* Pb2Ge3C in Cm: MACE-MPA-0 (machine-learned potential) lowest optical phonon at the zone centre (negative if imaginary) 43.62 cm⁻¹
* ThCo2Ge2 in I4/mmm: r2SCAN site moments (Th) -0.05 μB, site moments (Co) 0.99 μB
* single-layer platinum diselenide on a Ti3C2Cl2 electrode: r2SCAN+rVV10 with HSE06 band edges (remark: this method failed a lab check: a barrier's change between two contacts, against spectra) electron barrier 0.538 eV, hole barrier 1.204 eV
* trigonal Pt3MoSe2Te6 in #156: rVV10 density of states within about 0.4 eV of the Fermi level 0.545 states/eV per atom
* tetragonal HfRh3Al2 in #123: r2SCAN volume 14.5 Å³/atom
* tetragonal LaNiGe3 (100) surface in #107, 6.6-Å-thick slab: PBEsol density of states within about 0.2 eV of the Fermi level 0.519 states/eV per atom
* AgBBr4 in I-4: r2SCAN volume 29.6 Å³/atom
* cubic La4IrAl in #216: r2SCAN energy of formation -0.51 eV/atom
* orthorhombic Pd3Pt2Zn in #65: r2SCAN theoretical band gap 0.00 eV
* CaLaGaO4 in Pnma: r2SCAN thermal expansion at 300 K (a) 6.9 ppm/K, thermal expansion at 300 K (b) 5.7 ppm/K, thermal expansion at 300 K (c) 7.0 ppm/K
* MgGa in Pmma: r2SCAN nearest neighbours (Mg–Ga) 2.88 Å
* tetragonal Ba5Si3F in #140: r2SCAN interband ε2 (3 eV) 7.9, interband ε2 (5 eV) 5.2
* SrPd(SeO3)2 in C2/c: r2SCAN bulk modulus 49 GPa
* monoclinic MnTiTe4 in #10: r2SCAN+rVV10 states at the Fermi level per eV per atom of its element (Mn 3d) 0.30, states at the Fermi level per eV per atom of its element (Ti 3d) 0.69, states at the Fermi level per eV per atom of its element (Te 5s) 0.006, states at the Fermi level per eV per atom of its element (Te 5p) 0.36
* vertical CdPSe3/bismuth oxybromide heterostructure of monolayers: HSE06 with r2SCAN's spin-orbit shift theoretical lower sheet's gap 3.08 eV, theoretical upper sheet's gap 2.37 eV
* rutile-type silica (110) with a gold (001) overlayer: r2SCAN+rVV10 (remark: this method failed a lab check: a work of adhesion's change between two substrates) work of separation 0.70 J/m², work of adhesion (at most twice the metal's surface energy) 0.70 J/m², contact angle 120 degrees; vs measured: Au on SiO2: work of adhesion = 0.227 J/m² (1353 K, liquid metal, in high vacuum, sessile drop)